SnSiTe$_{3}$ (space group #162) was studied in r2SCAN+rVV10, where its smallest silicon–silicon separation d$_{min}$ equals 2.33 Å, its shortest Si–Te bond length equals 2.51 Å and its shortest Sn–Te bond length equals 3.08 Å.

the rhombohedral CdCN$_{2}$(01$\bar{1}$2)/orthorhombic FeP$_{2}$(010) interface was studied in r2SCAN+rVV10, where its separation work equals 0.717 J m⁻², its shortest interatomic distance across the interface equals 1.71 Å and its potential step due to the interface dipole equals -1.92 eV.